Calculated properties

At the r2SCAN level, zinc oxide (ZnO) shows a valence band edge slope dE_v/dT at 300 K with fixed lattice parameters of 0.20 meV/K, a VBM ZPR (fixed lattice) of 141 meV and an electron–phonon renormalisation of the valence band maximum at 300 K with fixed lattice parameters of 178 meV.
At the r2SCAN level, CaIrO3-type magnesium metagermanate shows a valence band edge slope dE_v/dT at 300 K with fixed lattice parameters of 0.50 meV/K, a VBM ZPR (fixed lattice) of 391 meV and an electron–phonon renormalisation of the valence band maximum at 300 K with fixed lattice parameters of 464 meV.
At the r2SCAN level, zeta-niobium(V) oxide shows a temperature derivative of the conduction band minimum energy at 300 K without thermal expansion of -0.07 meV/K, a CBM ZPR (fixed lattice) of -189 meV and an electron–phonon renormalisation of the conduction band minimum at 300 K with fixed lattice parameters of -194 meV.
According to r2SCAN, RuBi4I2 (ruthenium bismuth iodide) [I4/m] has a valence band edge slope dE_v/dT at 300 K with fixed lattice parameters of 0.57 meV/K, a VBM ZPR (fixed lattice) of 70 meV and an electron–phonon renormalisation of the valence band maximum at 300 K with fixed lattice parameters of 210 meV.
According to r2SCAN, alpha-silicon nitride has a valence band edge slope dE_v/dT at 300 K with fixed lattice parameters of 0.17 meV/K, a VBM ZPR (fixed lattice) of 289 meV and an electron–phonon renormalisation of the valence band maximum at 300 K with fixed lattice parameters of 313 meV.
At the r2SCAN level, ordered In0.125Al0.875N [Cm] shows a valence band edge slope dE_v/dT at 300 K with fixed lattice parameters of 0.22 meV/K, a VBM ZPR (fixed lattice) of 191 meV and an electron–phonon renormalisation of the valence band maximum at 300 K with fixed lattice parameters of 221 meV.
According to r2SCAN, Mg3Nb2O8 [C2/m] has a valence band edge slope dE_v/dT at 300 K with fixed lattice parameters of 0.28 meV/K, a VBM ZPR (fixed lattice) of 331 meV and an electron–phonon renormalisation of the valence band maximum at 300 K with fixed lattice parameters of 372 meV.
At the r2SCAN level, Ag2MgSnS4 (silver magnesium tin sulfide) [I-4] shows a valence band edge slope dE_v/dT at 300 K with fixed lattice parameters of 0.07 meV/K, a VBM ZPR (fixed lattice) of 48 meV and an electron–phonon renormalisation of the valence band maximum at 300 K with fixed lattice parameters of 48 meV.